When orthorhombic KMnO2 in Pmc21 is calculated with r²SCAN+U, the cell volume V is 221.4 Å³ and the number of formula units Z is 4.